First-principles data

Ca2SiS4 in Pnma, Si vacancy, growth conditions giving the lowest defect formation energy by r2SCAN with HSE06 band edges (remark: further charges may be stable) → formation energy at the VBM for charge state +2 -0.19 eV, formation energy at the VBM for charge state +1 1.41 eV, formation energy at the VBM for charge state 0 2.91 eV, formation energy at the VBM for charge state -1 5.57 eV, formation energy at the VBM for charge state -2 8.09 eV, formation energy at the VBM for charge state -3 11.03 eV
AlScLa2O6 in P2_1/c, Sc-on-La antisite, growth conditions giving the lowest defect formation energy by r2SCAN with HSE06 band edges → formation energy at the VBM for charge state 0 1.60 eV, formation energy at the VBM for charge state -1 6.91 eV, formation energy at the VBM for charge state -2 12.80 eV
In5Ba2P5 in Pnma, In vacancy, Wyckoff position 4c at (0.33, 0.25, 0.97), growth conditions giving the defect its lowest formation energy by r2SCAN+rVV10 with HSE06 band edges → formation energy at the VBM for charge state -3 2.75 eV
AlZn2CuTe4 in I-42m, Co-on-Zn substitution, growth conditions giving the lowest defect formation energy by r2SCAN+rVV10 with HSE06 band edges → formation energy at the VBM for charge state 0 0.33 eV, formation energy at the VBM for charge state -1 1.62 eV, formation energy at the VBM for charge state -2 4.44 eV
Ag2SiSe3 in P21/c, interstitial Ag, in the growth that favours it most by r2SCAN with HSE06 band edges → formation energy at the VBM for charge state +1 -0.43 eV, formation energy at the VBM for charge state 0 1.23 eV, formation energy at the VBM for charge state -1 3.66 eV
Te2Se in P6_3mc, I-on-Se substitution, growth conditions giving the lowest defect formation energy by r2SCAN+rVV10 with HSE06 band edges → formation energy at the VBM for charge state +1 0.57 eV, formation energy at the VBM for charge state 0 1.37 eV, formation energy at the VBM for charge state -1 2.67 eV
MgSiAsP in Cc, Gd-on-Mg substitution, growth conditions giving the lowest defect formation energy by r2SCAN with HSE06 band edges → formation energy at the VBM for charge state 0 2.48 eV
Mg2C3 in C2/m, B-on-C substitution, 2a site (0, 0, 0), most favorable growth conditions for the defect by r2SCAN with HSE06 band edges (remark: further charges may be stable) → formation energy at the VBM for charge state -1 1.37 eV